Computed values

bilayer with CaI2 on top of PbBi2Te4
functional: r2SCAN+rVV10
binding energy per unit area: 9.47 meV/Å^2
interlayer distance d: 3.81 Å
interfacial dipole shift: -0.0920 eV

bilayer with BiBrTe on top of BiTeBr
functional: r2SCAN+rVV10
binding energy per unit area: 10.10 meV/Å^2
interlayer distance d: 3.584 Å
interfacial dipole shift: -0.032 eV